Within r2SCAN+rVV10 with HSE06 band edges, P63/mmc InGaO3(0001) on P-3m1 MgAl2C2(0001) is found to have a valence offset (film less substrate) of -3.69 eV and a conduction offset (film less substrate) of -2.92 eV.

Within hybrid DFT (HSE06), conduction-band electrons in CsTmS2 in R-3m is found to have a Seebeck coefficient at 600 K (doping 1e+18 per cm³) of -595 μV/K, a Seebeck coefficient at 600 K (doping 1e+19 per cm³) of -398 μV/K, a Seebeck coefficient at 600 K (doping 1e+20 per cm³) of -208 μV/K and a Seebeck coefficient at 600 K (doping 1e+21 per cm³) of -67 μV/K.

Within r2SCAN+rVV10, NaPb2InCl8 in P2/m is found to have an energy above hull of 55 meV/atom, a cohesive energy of 3.23 eV/atom, a density of 4.08 g/cm³ and a formation energy with spin-orbit coupling of -1.471 eV/atom.

the dinickel boride (110) [I4/mcm]/thallium iodide (010) [Cmcm] interface was studied in r2SCAN+rVV10 (remark: this method failed a lab check: work of separation), where its work of separation equals 1.20 J/m².

La2Pt4Zn3Al in P-4m2 was studied in DFT (r2SCAN), where its interband ε2 (3 eV) equals 10 and its interband ε2 (5 eV) equals 6.0.

Within GFN1-xTB (tight binding), GeSi7 in I-42m (+1% biaxial strain in the (001) plane) is found to have a volume of 22.5 Å³ per atom.

Within DFT (r2SCAN), Pd3CrO6 in Cmmm is found to have a mean Bader basin volume (Pd) of 13.2 Å³, a mean Bader basin volume (Cr) of 8.5 Å³ and a mean Bader basin volume (O) of 10.4 Å³.

Cu15Ga4Si in P4/mmm was studied in DFT (r2SCAN), where its plasma frequency equals 7.54 eV, its rms Fermi velocity equals 9.81 ×10⁵ m/s, its resistivity times mean free path equals 8.85 ×10⁻¹⁶ Ω m², its lowest plasma frequency equals 7.11 eV, its highest plasma frequency equals 7.75 eV and its resistivity times mean free path along best axis equals 8.30 ×10⁻¹⁶ Ω m².